Calculated properties

- RhMn5 (Cmmm): r2SCAN with spin–orbit coupling spin magnetisation 0.45 T
- Al2CuBa (Cmcm): DFT-r2SCAN electron phonon coupling lambda 0.43, three lowest branches share of lambda 22 %, superconducting temperature 0.44 K, superconducting temperature anisotropic 0.50 K, superconducting temperature by McMillan's formula 0.53 K, superconducting temperature by Allen and Dynes formula 0.54 K
- Fe2MgCu3O8 (R-3m): r2SCAN+U field gradient Vzz (Cu) -7.59 ×10²¹ V/m², field gradient's asymmetry (Cu) 0.08, quadrupole coupling size (Cu) 40.4 MHz, highest NQR line (Cu) 20.2 MHz, field gradient Vzz (Mg) -0.32 ×10²¹ V/m², field gradient's asymmetry (Mg) 0.00
- SrKF3 (Pnma): DFT-HSE06 calculated least direct gap 8.47 eV, calculated band gap with spin-orbit coupling 8.45 eV
- Pm-3m Ti3AlN(100)/P21/c As2Se3(010): r2SCAN+rVV10 with HSE06 band edges (remark: this method failed a lab check: a barrier's change between two metals on one substrate) electron barrier 1.34 eV, hole barrier 0.62 eV
- Ti2TaRu5B2 (P4/mbm): DFT-r2SCAN (remark: metallic, and in good metals electrons carry most of the heat) bulk over shear modulus 1.92, longitudinal sound speed 6.71 km/s, transverse sound speed 3.72 km/s, mean sound speed 4.15 km/s, Debye temperature 525 K, minimum lattice thermal conductivity 1.4 W/(m K)
- Ta3MgS6 (P6322): DFT-r2SCAN plasma frequency 2.53 eV, rms Fermi velocity 3.92 ×10⁵ m/s, resistivity times mean free path 30.4 ×10⁻¹⁶ Ω m², lowest plasma frequency 1.48 eV, highest plasma frequency 2.92 eV, resistivity times mean free path along best axis 23.3 ×10⁻¹⁶ Ω m²
- SnCuAsS4 (Imma): DFT-r2SCAN elastic constant (C44) 44.0 GPa, elastic constant (C55) 37.4 GPa, elastic constant (C66) 26.4 GPa
- Cr2PdTe6 (P-31m), at 2 GPa: DFT-PBEsol net moment 0.5 μB/atom
- CdBaSe2O6 (R-3): SevenNet-0+D3(BJ) (machine-learned potential) elastic constant C44 19.95 GPa, Poisson's ratio (Hill average) 0.348, longitudinal speed of sound in a polycrystal 4.073 km/s, transverse speed of sound in a polycrystal 1.968 km/s, elastic Debye temperature 257.6 K
- PtIr5La8 (I-4): DFT-r2SCAN resistivity times mean free path along worst axis 31.0 ×10⁻¹⁶ Ω m²
- PtCs2F4Cl2 (I4/mmm), ε_[001] = +2%, uniaxial: DFT-PBEsol lowest optical phonon at the zone centre (negative if imaginary) 18.73 cm⁻¹, mean electronic relative permittivity 2.742, long-wavelength refractive index (mean over directions) 1.656, birefringence (extraordinary less ordinary index) 0.123
- InFe2Ti (Fm-3m): DFT (LDA) density of states within about 0.4 eV of the Fermi level 1.040 states/eV per atom, spin polarisation near the Fermi level -44.96 %, largest spin moment on one atom 0.562 μB
- InOBr (indium oxybromide) (Pmmn), electrons: r2SCAN with spin–orbit coupling Seebeck coefficient at 600 K (doping 1e+18 per cm³) -425 μV/K, Seebeck coefficient at 600 K (doping 1e+19 per cm³) -233 μV/K, Seebeck coefficient at 600 K (doping 1e+20 per cm³) -82 μV/K
- Cu4Mg8Ca (C2/m): DFT-PBEsol density of states within about 0.4 eV of the Fermi level 0.443 states/eV per atom
- Hg3Pd2Sc3 (P-62m): DFT-r2SCAN net moment 0.0 μB/atom
- PuP5 (P21/m): DFT-HSE06 calculated band gap 0.5 eV
- YOI (P4/nmm): r2SCAN+D3(BJ) volume 24 Å³/atom
- Bi2AsS (R-3m): r2SCAN+rVV10 interband ε2 (3 eV) 9.4, interband ε2 (5 eV) 2.2
- Nb2MoTe2Se4 (R3m): r2SCAN+rVV10 net moment 0.2 μB/atom
- ScAlNa2Se4 (P2/m): DFT (LDA) mean electron mass 0.43 m_e
- MgIn2Se4 (magnesium indium selenide) (R-3m): r2SCAN with spin–orbit coupling (remark: The undoped crystal's own electrons and holes change the coefficient by 10 μV/K or more up to 10¹⁹ per cm³ at 900 K, and the second set's often at heavier doping and lower temperature too. Those values, of which some even have their sign reversed, hang on the gap, and on giving electrons and holes the same relaxation time. r2SCAN usually makes a gap too narrow. HSE06 gives these bands a gap of 1.17 eV) undoped conductivity over relaxation time (600 K) 0.0033 ×10¹⁸ per Ω m s, undoped conductivity over relaxation time (900 K) 0.071 ×10¹⁸ per Ω m s
- ScCuOSe (001) (P4/nmm), outermost layer half a plane of Cu, subsurface Se, from the bulk band edges: DFT-r2SCAN surface electron affinity 3.6 eV
- NbZrSc2N4 (P2/m): DFT-r2SCAN elastic constant (C11) 474 GPa, elastic constant (C12) 130 GPa, elastic constant (C13) 149 GPa, elastic constant (C22) 473 GPa, elastic constant (C23) 155 GPa, elastic constant (C33) 455 GPa